intermetallic CrRh12Pt3 in P4/mmm, No. 123 / DFT (r2SCAN) / mean spins within spheres (Cr) 2.57 μB
copper aluminum gallium oxide (Cu2AlGaO4) in P2/m, No. 10, (1,1) superlattice / AM05 / mean electron mass 0.57 m_e
glassy ZrO2, v_O center, site-to-site average / hybrid DFT (HSE06) (remark: this method failed its lab check; a learned potential made the glass) / transition level above valence band (-1/-2) 4.76 eV / transition level below conduction band (-1/-2) 0.44 eV / transition level above valence band (+2/0) 4.30 eV / transition level below conduction band (+2/0) 0.91 eV / transition level above valence band (+1/-1) 4.49 eV / transition level below conduction band (+1/-1) 0.72 eV
lithium osmium oxide (Li6OsO6) in R-3, No. 148 / DFT (r2SCAN) / mean Bader charge (Li) 0.89 e / mean Bader charge (Os) 2.51 e / mean Bader charge (O) -1.31 e